Within r2SCAN+rVV10, MnFeTe<sub>4</sub> (manganese iron telluride) (space group P2/m) is found to have a ⟨q<sub>Bader</sub>⟩(Mn) of 0.85 e, a ⟨q<sub>Bader</sub>⟩(Fe) of 0.56 e and a ⟨q<sub>Bader</sub>⟩(Te) of -0.35 e.
orthorhombic HoFeO<sub>3</sub> was studied in r2SCAN+U, where its ⟨q<sub>Bader</sub>⟩(Ho) equals 2.20 e, its ⟨q<sub>Bader</sub>⟩(Fe) equals 1.89 e and its ⟨q<sub>Bader</sub>⟩(O) equals -1.36 e.
Within r²SCAN, La<sub>2</sub>GaSn<sub>2</sub> intermetallic (space group C2/m) is found to have a ⟨q<sub>Bader</sub>⟩(La) of 1.38 e, a ⟨q<sub>Bader</sub>⟩(Ga) of -0.61 e and a ⟨q<sub>Bader</sub>⟩(Sn) of -1.08 e.
Within r²SCAN, Mn<sub>4</sub>Al<sub>3</sub> intermetallic (space group C2/m) is found to have a ⟨q<sub>Bader</sub>⟩(Mn) of -0.23 e and a ⟨q<sub>Bader</sub>⟩(Al) of 0.31 e.
Ba2CeNpS6 (space group P21/c) was studied in r2SCAN+rVV10, where its ⟨q<sub>Bader</sub>⟩(Ba) equals 1.53 e, its ⟨q<sub>Bader</sub>⟩(Ce) equals 1.96 e, its ⟨q<sub>Bader</sub>⟩(Np) equals 2.04 e and its ⟨q<sub>Bader</sub>⟩(S) equals -1.18 e.
Li6PoO6 (space group R-3m) was studied in r²SCAN, where its ⟨q<sub>Bader</sub>⟩(Li) equals 0.89 e, its ⟨q<sub>Bader</sub>⟩(Po) equals 2.98 e and its ⟨q<sub>Bader</sub>⟩(O) equals -1.39 e.
Pt13In9 (space group C2/m) was studied in r²SCAN, where its ⟨q<sub>Bader</sub>⟩(Pt) equals -0.67 e and its ⟨q<sub>Bader</sub>⟩(In) equals 0.96 e.
Within r²SCAN, Hf<sub>3</sub>Ru<sub>5</sub>B<sub>2</sub> (hafnium ruthenium boride) (space group P4/mbm) is found to have a ⟨q<sub>Bader</sub>⟩(Hf) of 1.65 e, a ⟨q<sub>Bader</sub>⟩(Ru) of -0.86 e and a ⟨q<sub>Bader</sub>⟩(B) of -0.32 e.